r²SCAN predicts that YCu₂AlGa [I4mm] (P = 20 GPa) has a DOS within ~0.2 eV of EF of 0.444 states/eV per atom.

PBEsol gives the (11-20) surface of RhCoCu2Al6 [P3m1] (4.1 Å film) (remark: doubtful) a DOS within ~0.2 eV of EF of 0.640 states/eV per atom.